Task: estimate the PET-OMat-S (machine-learned potential) result for FeCo10Ni (Pmm2, No. 25).
Answer: unit cell volume (12 atoms) 129.5 Å³ and volume per atom 10.80 Å³

Task: estimate the r2SCAN+U result for CsSrFeF6 (Imma).
Answer: cell volume V (Z = 4) 641.5 Å³

Q: What does SevenNet-0 (machine-learned potential) give for ScGaAl2N4 (P3m1, No. 156)?
A: The cell volume is 189.3 Å³ and the number of atoms in the cell is 16.

Task: estimate the GFN1-xTB (tight binding) result for Ge (Cmcm, No. 63).
Answer: volume of the conventional unit cell (24 atoms) 623.6 Å³

Task: estimate the r2SCAN result for Rh4AuMg3 (P4/mmm, No. 123).
Answer: conventional cell volume 119.8 Å³ and number of formula units Z 1

Task: estimate the PET-MAD-S 1.6 (machine-learned potential) result for WPtAg (P4/nmm, No. 129).
Answer: cell volume (6 atoms) 96.47 Å³

Task: estimate the HSE06 result for Nb4NiRu (P2/m, No. 10).
Answer: cell volume V 96.51 Å³ and number of atoms in the cell 6

Task: estimate the r2SCAN+U result for MnCr2IrO8 (Cmmm).
Answer: unit cell volume 235.9 Å³ and number of formula units Z 2

Task: estimate the PBEsol result for AlGaP2 (P4/mmm, No. 123).
Answer: unit cell volume 65.03 Å³ and number of formula units Z 1

Q: What does MACE-MPA-0 (machine-learned potential) give for Cs5RbCl6 (P-3m1, No. 164)?
A: The unit cell volume is 511.5 Å³, the number of formula units Z is 1 and the volume per atom is 42.62 Å³.

Task: estimate the r2SCAN result for YPd2 (Fd-3m).
Answer: cell volume V (Z = 8) 447.8 Å³

Q: What does r2SCAN give for K2CdThS4 (P2/m)?
A: The cell volume V (Z = 1) is 212.8 Å³.

Task: estimate the PBEsol result for Cd2Mn3SSe4 (R3m, No. 160) (remark: not the ground state).
Answer: unit-cell volume (hexagonal axes, 30 atoms) 758.2 Å³ and volume per atom 25.27 Å³

Task: estimate the r2SCAN result for Sc6IrPd5 (Cmmm, No. 65).
Answer: unit-cell volume 423.4 Å³ and number of atoms in the cell 24

Task: estimate the r2SCAN result for NbWCN (I41md).
Answer: volume of the conventional unit cell 172.3 Å³ and number of atoms in the cell 16

Q: What does PBE give for quartz (SiO2) (P3121, No. 152)?
A: The volume of the unit cell (Z = 3) is 120.7 Å³.